DFT results

[hybrid DFT (HSE06)] CdBe2Se3 (Cmc2_1, #36): magnetic moment = 0.00 μB/formula unit
[vdW-DF3-opt2] Cu2Sn (P63/mmc): magnetic moment = 0.00 μB/formula unit
[HSE06+D3] defect chalcopyrite CdAl2Te4 (I-4): magnetic moment = 0.00 μB/formula unit
[BEEF-vdW] MnPt2Cu6 (C2/m, #12) (remark: not the ground state): magnetic moment = 3.90 μB/formula unit
[DFT (r2SCAN)] CsFe2As2 (I4/mmm, #139): magnetic moment = 0.00 μB/formula unit
[r2SCAN+rVV10] SrAgP (P6_3/mmc, #194): magnetic moment = 0.00 μB/formula unit
[rVV10] blue vitriol (CuSO4·5H2O): magnetic moment = 1.00 μB/formula unit
[DFT (LDA)] IrRu2Co (P-6m2) (remark: doubtful; another spin order may be lower): magnetic moment = 0.99 μB/formula unit
[r2SCAN+U] Sr2TiTaO6 (P21/c): magnetic moment = 0.00 μB/formula unit
[rVV10] FeBr4 (Cmmm, #65): magnetic moment = 0.00 μB/formula unit
[r2SCAN+rVV10] Ir3Te8 (R-3): magnetic moment = 0.00 μB/formula unit
[DFT (r2SCAN)] Fe3Pt2Ni (P4/mmm, #123) (remark: another spin order may be lower): magnetic moment = 10.7 μB/formula unit
[r2SCAN+rVV10] Sr3Pt2Sb2IF (R3m, #160): magnetic moment = 0.00 μB/formula unit
[HSE06+D3] TiBe12 (I4/mmm): magnetic moment = 0.00 μB/formula unit
[DFT (PBEsol)] CoPdNi2 (P-6m2) (remark: another spin order may be lower): magnetic moment = 3.37 μB/formula unit
[HSEsol] tin(IV) selenate (P-3, #147): magnetic moment = 0.00 μB/formula unit
[DFT (PBEsol)] NaSmTe2 (R-3m, #166) (remark: other calculations of this phase find no net moment): magnetic moment = 5.03 μB/formula unit
[DFT (r2SCAN)] MnCuGa (P6_3/mmc, #194) (remark: other calculations of this phase find no net moment): magnetic moment = 3.61 μB/formula unit
[DFT (LDA)] LiTeF5 (C2, #5): magnetic moment = 0.00 μB/formula unit
[DFT (r2SCAN)] Ni4Pd5 (I4/mmm, #139): magnetic moment = 5.01 μB/formula unit
[r2SCAN+U] NiMn2Fe3(PO4)6 (P1, #1): magnetic moment = 14.00 μB/formula unit
[DFT (PBE)] ytterbium titanate (Fd-3m, #227): magnetic moment = 2.00 μB/formula unit
[DFT (PBE)] Ti3Cr2N5 (C2/m, #12) (remark: another spin order may be lower): magnetic moment = 4.09 μB/formula unit
[hybrid DFT (HSE06)] EuMg5 (P6/mmm) (remark: another spin order may be lower): magnetic moment = 7.24 μB/formula unit